{"formula": "scandium niobium silicide ScNbSi2", "sg": "Pmc2_1, orthorhombic", "xc": "GGA-PBE", "unit cell volume [Å³]": 131.3, "number of formula units Z": 2, "volume per atom [Å³]": 16.41}